First-principles data

compound	symmetry	system	functional	remark	magnetization M [μB per atom]
Mn2CoSi3	P21	-	DFT-r2SCAN	the magnetic order is undecided	0.0
FeCu4S4	I-42m	under uniaxial strain of +1% in the [001] direction	HISS	-	0.4
Hf2GaSi	P21/m	-	DFT-r2SCAN	-	0.0
Rb3MnCr2Cl9	P-3m1	-	r2SCAN+U+rVV10	-	0.9
TlZnF6	R-3	-	DFT-r2SCAN	-	0.1
Cs8Cd8In7TiF48	P-1	-	DFT-r2SCAN	the magnetic order is undecided	0.0
Ca2MnSbO6	P-1	-	r2SCAN+U	-	0.0
Sr3Cu2Ga3	C2/m	-	DFT-r2SCAN	-	0.0